BaMg₂P₂ (I4/mmm) was studied in r2SCAN meta-GGA, where its volume of the unit cell equals 241.2 Å³ and its number of atoms in the cell equals 10.

YbPd₂Pt (P4/mmm) was studied in HSE12s, where its unit-cell volume equals 69.62 Å³ and its number of atoms in the cell equals 4.